crystal & symmetry & theory & result \\
\hline
Hf6NiP2 & P-62m, No. 189 & DFT (r2SCAN) & states at Fermi level with spin-orbit coupling 0.64 per eV per atom; cohesive energy with spin-orbit coupling 6.10 eV/atom \\
Ba6PtAgAu & P-31c, No. 163 & DFT (r2SCAN) & states at Fermi level with spin-orbit coupling 0.51 per eV per atom \\
HfZrCoNi & F-43m, No. 216 & DFT (r2SCAN) & states at Fermi level with spin-orbit coupling 0.75 per eV per atom; cohesive energy with spin-orbit coupling 5.54 eV/atom \\
Y2Rh3IrP4 & P-4m2, No. 115 & DFT (r2SCAN) & states at Fermi level with spin-orbit coupling 0.38 per eV per atom; cohesive energy with spin-orbit coupling 5.54 eV/atom \\
FeOs2O8 & P-3 & r2SCAN+rVV10 & states at Fermi level with spin-orbit coupling 0.40 per eV per atom; cohesive energy with spin-orbit coupling 5.08 eV/atom \\
TaNi2Pd & I4/mmm, No. 139 & DFT (r2SCAN) & states at Fermi level with spin-orbit coupling 0.36 per eV per atom \\
La5Pt2Ge5 & C2/m, No. 12 & DFT (r2SCAN) & states at Fermi level with spin-orbit coupling 0.43 per eV per atom \\
Ti5MnIr6 & P2/m, No. 10 & DFT (r2SCAN) & states at Fermi level with spin-orbit coupling 0.65 per eV per atom; cohesive energy with spin-orbit coupling 6.28 eV/atom \\
Mn3Sn & Pmmn, No. 59 & DFT (r2SCAN) & states at Fermi level with spin-orbit coupling 0.71 per eV per atom \\
LaYPtCu & Amm2, No. 38 & DFT (r2SCAN) & states at Fermi level with spin-orbit coupling 0.74 per eV per atom; cohesive energy with spin-orbit coupling 4.98 eV/atom \\
MoNi4Pt5 & P4/mmm, No. 123 & DFT (r2SCAN) & states at Fermi level with spin-orbit coupling 0.97 per eV per atom \\
LiPdAu2O4 & C2/m, No. 12 & DFT (r2SCAN) & states at Fermi level with spin-orbit coupling 0.36 per eV per atom \\
Rh3Ir & P4/mmm, No. 123 & DFT (r2SCAN) & states at Fermi level with spin-orbit coupling 1.14 per eV per atom; cohesive energy with spin-orbit coupling 5.56 eV/atom \\
Y3Ir2 & R-3, No. 148 & DFT (r2SCAN) & states at Fermi level with spin-orbit coupling 0.59 per eV per atom; cohesive energy with spin-orbit coupling 5.81 eV/atom \\
La2PtGe3 & Pmm2, No. 25 & DFT (r2SCAN) & states at Fermi level with spin-orbit coupling 0.41 per eV per atom \\
HfTi4Ru & C2/m, No. 12 & DFT (r2SCAN) & states at Fermi level with spin-orbit coupling 0.79 per eV per atom; cohesive energy with spin-orbit coupling 5.40 eV/atom \\
In4Sn5Bi & P4/mmm, No. 123 & DFT (r2SCAN) & states at Fermi level with spin-orbit coupling 0.46 per eV per atom \\
CaPd4Sn6 & I-42m, No. 121 & DFT (r2SCAN) & states at Fermi level with spin-orbit coupling 0.53 per eV per atom \\
YPt4In6 & I-42m, No. 121 & DFT (r2SCAN) & states at Fermi level with spin-orbit coupling 0.19 per eV per atom \\
Ba2YPd3Sb4 & P-4m2, No. 115 & r2SCAN+rVV10 & states at Fermi level with spin-orbit coupling 0.34 per eV per atom \\
Hf3NiAl2C & Fd-3m, No. 227 & DFT (r2SCAN) & states at Fermi level with spin-orbit coupling 0.49 per eV per atom; cohesive energy with spin-orbit coupling 6.12 eV/atom \\
Cs2AgYbBr6 & Fm-3m & r2SCAN+rVV10 & states at Fermi level with spin-orbit coupling 0.30 per eV per atom \\
Ra2LuReO6 & Fm-3m & DFT (r2SCAN) & states at Fermi level with spin-orbit coupling 0.34 per eV per atom \\
Mg16WAl12 & R3m, No. 160 & DFT (r2SCAN) & states at Fermi level with spin-orbit coupling 0.36 per eV per atom; cohesive energy with spin-orbit coupling 2.65 eV/atom \\
LaMgPt2 & R-3m, No. 166 & DFT (r2SCAN) & states at Fermi level with spin-orbit coupling 0.33 per eV per atom; cohesive energy with spin-orbit coupling 4.97 eV/atom \\
CrPd8Au2 & C2/m, No. 12 & DFT (r2SCAN) & states at Fermi level with spin-orbit coupling 1.12 per eV per atom \\
Au5In4 & C2/m, No. 12 & DFT (r2SCAN) & states at Fermi level with spin-orbit coupling 0.28 per eV per atom \\
CePuRh2P2 & P-3m1, No. 164 & DFT (r2SCAN) & states at Fermi level with spin-orbit coupling 0.30 per eV per atom \\
Nb3AuZn & P213, No. 198 & DFT (r2SCAN) & states at Fermi level with spin-orbit coupling 0.71 per eV per atom \\
Sr2RuIrIn4 & Amm2, No. 38 & DFT (r2SCAN) & states at Fermi level with spin-orbit coupling 0.57 per eV per atom \\
TaRuIrPt & Pmmm, No. 47 & DFT (r2SCAN) & states at Fermi level with spin-orbit coupling 0.36 per eV per atom; cohesive energy with spin-orbit coupling 6.94 eV/atom \\
Ta5Nb4Ir & P4/mmm, No. 123 & DFT (r2SCAN) & states at Fermi level with spin-orbit coupling 1.11 per eV per atom; cohesive energy with spin-orbit coupling 7.09 eV/atom \\